| formula | symmetry | theory | total magnetic moment [μB per formula unit] |
|---|---|---|---|
| HgCdZn | C2/c | r²SCAN+rVV10 | 0.00 |
| YMoGa | P4/nmm | LDA | 0.00 |